First-principles data

| formula | symmetry | case | theory | electronic heat capacity coefficient [mJ/(mol K²)] |
|---|---|---|---|---|
| intermetallic Nb2Ta5 | R-3m, rhombohedral | - | PBEsol+DMFT | 23.023 |
| intermetallic CrIr3 | Pm-3m, cubic | +1.5% [111] uniaxial strain, lateral dimensions fixed | PBEsol+DMFT | 18.996 |